Simulation summary

When Ga2Te5 (space group Cmc21) is calculated with r²SCAN+rVV10, the phonon entropy Sph(50 K) is 58.8 J/(mol K), the phonon entropy Sph(100 K) is 137.2 J/(mol K), the phonon entropy Sph(200 K) is 242.2 J/(mol K), the phonon entropy Sph(298 K) is 308.7 J/(mol K), the phonon entropy Sph(600 K) is 428.4 J/(mol K) and the phonon entropy Sph(1000 K) is 517.3 J/(mol K).